We ran DFT-r2SCAN on SnSiO4 [I41/amd] and found that its unit cell volume is 253.7 Å³, its number of formula units Z is 4 and its volume per atom is 10.57 Å³.
We ran DFT-r2SCAN on PaMgCAs [P4/nmm] and found that its cell volume (Z = 2) is 152.4 Å³ and its volume per atom is 19.05 Å³.